Simulation summary

CsAuAgCl3 in Ama2; PBE+D4; cell volume: 721.0 Å³; number of formula units Z: 4
AgSbS in Pnma, #62; HSE06; cell volume (12 atoms): 329.6 Å³
PbIrO4 in P1, #1; r2SCAN; cell volume (24 atoms): 305.3 Å³
SbNS in P2_1/c, #14; optB88-vdW; cell volume (Z = 4): 361.8 Å³
SbTe2 in C2/m, #12; r²SCAN+D4; cell volume (12 atoms): 402.8 Å³; volume per atom: 33.57 Å³
Ti7Ru in I4/mmm, #139; MACE-MPA-0 (machine-learned potential); cell volume (16 atoms): 261.7 Å³
Pd3Cu in I4/mmm, #139; r2SCAN; cell volume: 113.2 Å³; number of atoms in the cell: 8
SnGe4C in I-4m2; r2SCAN; cell volume (12 atoms): 247.5 Å³; volume per atom: 20.63 Å³